Computed values

crystal  space group  method  remark  result
La₃CuO₆  P2/m, No. 10  AM05  -  volume of the unit cell 147.1 Å³; number of formula units Z 1; volume per atom 14.71 Å³
NaBiS2  R-3m  PBEsol  -  cell volume V (hexagonal axes) 281.3 Å³; number of atoms in the cell 12; volume per atom 23.45 Å³
Al2SeS  P-6m2  PET-OMat-S+D3(BJ) (machine-learned potential)  -  unit cell volume 182.9 Å³; number of atoms in the cell 8; volume per atom 22.86 Å³
Nb3CN2  P21  PBEsol  doubtful: it relaxed to a cell whose proportions differ from the given one's by over 8%  volume of the conventional unit cell 127.1 Å³; number of formula units Z 2
RhPtSi2  P21/m  r²SCAN  -  cell volume V 115.4 Å³; number of atoms in the cell 8
RbSnH3  R3m  r²SCAN+rVV10  -  cell volume (hexagonal axes) 304.9 Å³; number of atoms in the cell 15; volume per atom 20.33 Å³
Co₄GeSi₃  R3, No. 146  SCAN  -  volume of the conventional unit cell (hexagonal axes) 257.9 Å³; number of atoms in the cell 24; volume per atom 10.75 Å³
PtNiGeSi  P21/m  PBE  -  unit cell volume (8 atoms) 117.1 Å³
rock salt KCl  Fm3̄m, No. 225  CHGNet 0.3.0+D3(BJ) (machine-learned potential)  -  cell volume 246.4 Å³; number of formula units Z 4
BeTiN₂  Pna2₁, No. 33  r²SCAN  -  conventional cell volume (16 atoms) 154.2 Å³; volume per atom 9.640 Å³
Co₂NiCu  R3m, No. 160  EAM (force field)  -  conventional cell volume (hexagonal axes) 134.9 Å³; number of atoms in the cell 12
CoCuAl  P21/m  PBEsol  -  volume of the unit cell (Z = 2) 71.90 Å³